Within r²SCAN+rVV10, AuBi$_2$Te in R-3m, No. 166 is found to have an interband ε2 (3 eV) of 5.7 and an interband ε2 (5 eV) of 2.8. Within vdW-DF-C09, Hg$_4$SnS$_5$ in R-3m, No. 166 (on the lattice of Pb4SnS5) is found to have a calculated band gap of 0.00 eV. Al$_2$VSe$_4$ in P-3m1, No. 164 was studied in r²SCAN+rVV10, where its volume equals 23.3 Å³/atom. a (33-1)-oriented Sn$_5$S$_6$ surface in C2/m, No. 12 was studied in r²SCAN+rVV10, where its surface energy equals 0.34 J/m2. Within r²SCAN+rVV10, the WC-type molybdenum phosphide (10-11)/wurtz-stannite Cu$_2$HgSiSe$_4$ (110) interface (remark: this method failed a lab check: work of separation) is found to have a work of separation of 1.49 J/m². Within r²SCAN shifted to the HSE06 gap + spin-orbit coupling, Sn$_2$GeSe$_3$ in P3m1, No. 156 is found to have a refractive index at long wavelengths of 6.08, an electronic permittivity of 37.0, a refractive index at 589 nm of 5.35, a birefringence at long wavelengths of 0.031, a birefringence at 589 nm of 0.273 and an onset of direct absorption at 1 per μm of 0.24 eV. HfZr2N4 in Cmcm was studied in r²SCAN + spin-orbit coupling (remark: The undoped crystal's own electrons and holes change the coefficient by 10 μV/K or more up to 10¹⁸ per cm³ at 300 K, up to 10¹⁹ at 600 K and up to 10²⁰ at 900 K, and the second set's often at heavier doping and lower temperature too. Those values, of which some even have their sign reversed, hang on the gap, and on giving electrons and holes the same relaxation time. r2SCAN usually makes a gap too narrow. HSE06 gives these bands a gap of 0.71 eV), where its undoped Seebeck coefficient with scattering by density of states (300 K) equals -339 μV/K, its undoped Seebeck coefficient with scattering by density of states (600 K) equals -197 μV/K and its undoped Seebeck coefficient with scattering by density of states (900 K) equals -149 μV/K. the cubic manganese selenide (100)/fluorite-type uranium dinitride (110) interface was studied in r²SCAN+rVV10, where its work of separation equals 1.55 J/m², its shortest distance across equals 2.04 Å and its interface dipole equals 1.16 eV. Within r2SCAN, CASN in P2$_1$, No. 4 is found to have a mean Bader basin volume (Ca) of 12.2 Å³, a mean Bader basin volume (Al) of 3.8 Å³, a mean Bader basin volume (Si) of 3.2 Å³ and a mean Bader basin volume (N) of 17.0 Å³. Within the study of a defect in DD-RSH-CAM (with r²SCAN's lattice and size correction), fluorine at an interstitial site in MgSiAsP in I2$_1$2$_1$2$_1$, No. 24 is found to have a defect's donor level by DD-RSH-CAM, below the conduction-band bottom of 1.43 eV, a defect's acceptor level by DD-RSH-CAM, above the valence-band top of 0.60 eV and a defect's deepest level by DD-RSH-CAM, from the nearer band edge of 0.60 eV. Within r²SCAN+rVV10, C$_6$H$_{12}$BO$_4$N$_2$Br in P1, No. 1 is found to have a field gradient Vzz (B) of -1.26 ×10²¹ V/m², a field gradient's asymmetry (B) of 0.45, a quadrupole coupling size (B) of 1.24 MHz, a highest NQR line (B) of 0.639 MHz, a field gradient Vzz (Br) of -3.64 ×10²¹ V/m² and a field gradient's asymmetry (Br) of 0.85. Within PBEsol, Zn5Se2Te3 in R3m is found to have a lowest optical phonon at the zone centre (negative if imaginary) of 31.08 cm⁻¹. Within r²SCAN+rVV10, C$_7$H$_5$CuN$_4$S in P2$_1$/c, No. 14 is found to have an elastic constant (C46) of 1.0 GPa. ScTi$_2$TaN$_4$ in P2/m, No. 10 was studied in HSE06, where its calculated band gap equals 0.00 eV. Sr$_2$Zr$_7$O$_{16}$ in R-3, No. 148 was studied in r2SCAN (remark: without LO-TO splitting), where its highest zone-center phonon frequency equals 774 cm-1. RbCN$_5$O$_2$ in Cc, No. 9 was studied in HSE03, where its calculated smallest direct gap equals 4.120 eV. Within r2SCAN, ScFe3C in Pm-3m is found to have an electrons per atom (filled shells, Sc 3d) of 1.9, a band centre from the Fermi level (filled shells, Sc 3d) of -1.82 eV, an electrons per atom (filled shells, Fe 3d) of 6.7, a band centre from the Fermi level (filled shells, Fe 3d) of -2.16 eV, an electrons per atom (filled shells, C 2p) of 3.6 and a band centre from the Fermi level (filled shells, C 2p) of -4.97 eV. Holes in BiInTe3 in P21/m was studied in HSE06 + spin-orbit coupling, where its Seebeck coefficient at 600 K (doping 1e+18 per cm³) equals -79 μV/K, its Seebeck coefficient at 600 K (doping 1e+19 per cm³) equals 145 μV/K, its Seebeck coefficient at 600 K (doping 1e+20 per cm³) equals 216 μV/K and its Seebeck coefficient at 600 K (doping 1e+21 per cm³) equals 80 μV/K. Within r2SCAN, Pt$_6$Cu$_2$Al in P4$_2$/mnm, No. 136 is found to have an interband ε2 (3 eV) of 12 and an interband ε2 (5 eV) of 5.5. Sc2IrPd3Si4 in P-4m2 was studied in r2SCAN, where its states at the Fermi level per eV per atom of its element (Sc 3d) equals 0.80, its states at the Fermi level per eV per atom of its element (Pd 4d) equals 0.14, its states at the Fermi level per eV per atom of its element (Ir 5d) equals 0.34 and its states at the Fermi level per eV per atom of its element (Si 3p) equals 0.25. A neutral Cu vacancy in BaCu4S4 in I4/m was studied in r2SCAN, where its change of the net moment by a vacancy equals 0.00 μB. Within r2SCAN, TaNbSb$_4$ in Cm, No. 8 is found to have a colour CIELAB (L*) of 75, a colour CIELAB (a*) of 1, a colour CIELAB (b*) of -2 and a colour CIELAB (C*) of 2. Within HSE06+D3, a sheet of TiS2 in P63mc (2 layers) is found to have a cleavage energy of 0.29 J/m2. Sr$_2$HfH$_8$ in C2/m, No. 12 was studied in r2SCAN, where its mean distance from the Hf site to its 6 nearest neighbours equals 2.000 Å.